DD-RSH-CAM with spin-orbit coupling run on YSiBO5 (C2/c) finished: computed bandgap = 9.31 eV